First-principles data

Crystal	Symmetry	Theory	Result
YNi3Rh2	P6/mmm	PBEsol	unit cell volume (6 atoms) 86.40 Å³
CoFe₃	Immm	PBEsol	unit cell volume 88.46 Å³; number of atoms in the cell 8
SnZnCu₂S₂TeSe	Cm	LDA	unit cell volume 346.7 Å³; number of atoms in the cell 16
ZrHf3O8	Cmmm	PBEsol	unit cell volume 300.9 Å³; number of formula units Z 2; volume per atom 12.54 Å³
PdCuP	F4̄3m	HSE06	unit cell volume 174.8 Å³; number of atoms in the cell 12
Na₂Mg₂AsBi	P4mm	r²SCAN	unit cell volume 154.1 Å³; number of atoms in the cell 6
PdHfSi	Pnma	PET-OMat-S (machine-learned potential)	unit cell volume 195.2 Å³; number of atoms in the cell 12
YGdSi₄	I4̄m2	MACE-MPA-0 (machine-learned potential)	unit cell volume (12 atoms) 229.5 Å³; volume per atom 19.13 Å³
rock salt tin carbide	-	PET-OMat-S (machine-learned potential)	unit cell volume 109.8 Å³; number of atoms in the cell 8
Cu₃Na₃P₂Se₂S₆	P1	MACE-MPA-0 (machine-learned potential)	unit cell volume 344.9 Å³; number of atoms in the cell 16
Si₂AsP	Amm2	PBEsol	unit cell volume 405.7 Å³; number of atoms in the cell 24
Rh₄PdNiS₈	F4̄3m	MACE-MPA-0 (machine-learned potential)	unit cell volume 956.1 Å³; number of formula units Z 4
ZnCdPdSc	F4̄3m	LAK	unit cell volume 295.6 Å³; number of atoms in the cell 16
IrBiP	P21/c	r²SCAN	unit cell volume (12 atoms) 239.3 Å³; volume per atom 19.94 Å³
Si₃Ge₅	Amm2	GFN1-xTB (tight binding)	unit cell volume (16 atoms) 374.5 Å³
B20 cobalt monosilicide	-	AM05	unit cell volume 83.92 Å³; number of formula units Z 4